Calculated properties

At the PBEsol level, TiRh$_3$ [Pm$\bar{3}$m] shows a volume of the unit cell (4 atoms) of 54.93 Å³ and a volume per atom of 13.73 Å³.